Simulation summary

Calculations on K$_2$FeGe$_3$Se$_8$ in P2$_1$, monoclinic with DFT-LDA yield a Fe spin moment of 2.88 μB.

Calculations on Pd4AgZn5 in P4/mmm with r2SCAN meta-GGA yield an elastic stiffness constant C$_{11}$ of 212 GPa, an elastic stiffness constant C$_{12}$ of 97.1 GPa, an elastic stiffness constant C$_{13}$ of 132 GPa, an elastic stiffness constant C$_{33}$ of 152 GPa, an elastic stiffness constant C$_{44}$ of 75.5 GPa and an elastic stiffness constant C$_{66}$ of 50.5 GPa.

Calculations on V$_3$B$_2$ in P4/mbm, tetragonal with HSE06 hybrid DFT yield a calculated band gap of 0.00 eV. Measurements on it find a band gap of 0 eV (metallic, no gap).

With GGA-PBEsol, we obtain for Cs2NaLi2Br5 in P1 (+1.5% uniaxial strain along [100]) (remark: doubtful: the cell's symmetry or starting geometry may have kept it from a lower structure) a harmonic average of the effective mass of holes over crystal directions of 1.772 m0, an E(ε) − E(0) of 0.308 meV atom⁻¹ and a longitudinal stress in uniaxial tension (+) or compression (−) of 0.208 GPa.

Calculations on Co$_2$NS$_4$ in Pca2$_1$, orthorhombic with r²SCAN+rVV10 (remark: the magnetic order is undecided) yield a maximum atomic magnetic moment μ$_{max}$ of 1.10 μB, a magnetization of 0.23 T, an abs((N_↑ − N_↓)/(N_↑ + N_↓)) at E$_F$ of 100 % and an energetic preference for ferromagnetism over the lowest-lying alternative ordering of 0.0 meV per magnetic atom.

With HSE06 + SOC, we obtain for Ag$_3$PO$_4$ in I$\bar{4}$2m, tetragonal an intrinsic S at 900 K of -584 μV/K.

With r2SCAN meta-GGA, we obtain for Mg$_2$Ag$_2$Au$_3$ in C2/m, monoclinic a reflectivity at 450 nm of 64 %, a reflectivity at 550 nm of 77 %, a reflectivity at 633 nm of 84 % and a reflectivity at 650 nm of 85 %.

With r²SCAN+rVV10, we obtain for KHg$_2$AlBr$_4$ in P1, triclinic a volume of 33.6 Å³ per atom.

Calculations on Ca2AgSn8 in P4/mmm with r2SCAN meta-GGA yield a DOS(E$_F$) of 0.46 per eV per atom.

With r²SCAN+rVV10, we obtain for a rhombohedral CaCN$_2$(01$\bar{1}$2)/orthorhombic MgSiN$_2$(010) stack a work of interfacial separation of 0.841 J m⁻², a closest atomic contact across the interface of 2.09 Å and a dipole-induced potential shift at the interface of -0.348 eV.

With WC, we obtain for Au$_2$AgZn in P4/mmm, tetragonal a lowest q = 0 optical phonon frequency ν$_{opt}$ (minus sign if imaginary) of 75.40 cm⁻¹.

With PET-OMat-S+D3(BJ) (machine-learned potential), we obtain for rock-salt GaN in Fm-3m (-1% biaxial strain in the (111) plane) a lowest q = 0 optical phonon frequency ν$_{opt}$ (minus sign if imaginary) of 254.4 cm⁻¹.